At the r2SCAN level, BaLa2Rh in R-3m, rhombohedral shows a density of 5.30 g/cm³.

At the r2SCAN+rVV10 level, a-Te31Sb29Ge20Si20 (remark: a learned potential made the glass) shows a density of 5.15 g/cm³.

According to r2SCAN+rVV10, a-As30S26Ge24Se20 (remark: a learned potential made the glass) has a density of 3.93 g/cm³.

According to r2SCAN+U+rVV10, LuWO4 in P2/c, monoclinic has a density of 10.04 g/cm³ and an energy above competing phases of 8 meV/atom.

According to r2SCAN, Ti4N3 in R-3m, rhombohedral has a density of 5.16 g/cm³, an energy above competing phases of 21 meV/atom and a states at Fermi level of 0.50 per eV per atom.

According to r2SCAN+rVV10, CoPt2IrTe6 in P-3m1, trigonal has a density of 10.04 g/cm³, an energy above competing phases of 46 meV/atom and a cohesive energy of 4.32 eV/atom.

At the HSE06 level, La3Y2LuO9 in P3m1, trigonal shows a density of 6.847 g/cm³, a mean distance to the nearest neighbour of 2.332 Å, a lattice constant a of 3.782 Å, a lattice constant c of 17.88 Å and a mean distance from the Lu site to its 4 nearest neighbours of 2.231 Å.

At the r2SCAN+rVV10 level, a-Ge25S25Te50 (remark: a learned potential made the glass) shows a density of 4.578 g/cm³, a Young's modulus of 18.9 GPa, a mean coordination of 2.54, a mean bond length of 2.513 Å and a formation energy of -0.0554 eV/atom.

At the r2SCAN level, Ga2HfTaN5 in Pm, monoclinic shows a density of 9.13 g/cm³, an energy above competing phases of 71 meV/atom and a cohesive energy of 5.96 eV/atom.

At the r2SCAN level, Ag2Mn2TaS6 in C2/m, monoclinic shows a density of 5.51 g/cm³.

According to r2SCAN+rVV10, KY2AgTe4 in Cmcm has a density of 5.43 g/cm³, an energy above competing phases of 16 meV/atom and a cohesive energy of 4.21 eV/atom.

According to r2SCAN+rVV10, Na2Sr3YCuZn4Si5 in R3m, rhombohedral has a density of 4.12 g/cm³, an energy above competing phases of 43 meV/atom, a cohesive energy of 3.39 eV/atom and a states at Fermi level of 0.20 per eV per atom.

According to PBEsol, ScMnCo4Al2 in P4/mmm has a density of 6.77 g/cm³, an energy above competing phases of 37 meV/atom and a states at Fermi level of 0.37 per eV per atom.

According to r2SCAN, FeRu2B in P-6m2 has a density of 9.53 g/cm³, an energy above competing phases of 183 meV/atom, a cohesive energy of 5.86 eV/atom and a states at Fermi level of 0.56 per eV per atom.

At the r2SCAN+rVV10 level, a-Si46Te31S23 (remark: a learned potential made the glass) shows a density of 3.396 g/cm³, a Young's modulus of 28.703 GPa, a mean coordination of 2.927, a mean bond length of 2.371 Å and a formation energy of -0.157 eV/atom.

According to r2SCAN+rVV10, a-BaO-SiO2-ZrO2-La2O3 (molar ratio 33:33:24.2:9.9) (remark: a learned potential made the glass) has a density of 4.84 g/cm³.